{"formula": "In2Ti2O7", "sg": "C2/m, No. 12", "case": "-2% equibiaxial strain in (001)", "xc": "MACE-MPA-0 (machine-learned potential)", "lowest zone-center optical phonon frequency (negative if imaginary) [1/cm]": 100.8}
{"formula": "Ag4Pd4Ge", "sg": "I4/mmm", "xc": "MACE-MPA-0 (machine-learned potential)", "lowest zone-center optical phonon frequency (negative if imaginary) [1/cm]": 72.34}